Simulation summary

low-temperature phase MnBi (P63/mmc)
functional: r²SCAN + spin-orbit coupling
bound on the energy product: 179 kJ/m³
spin magnetisation: 0.95 T
observed: saturation magnetisation = 0.779 T (NiAs type, 290 K)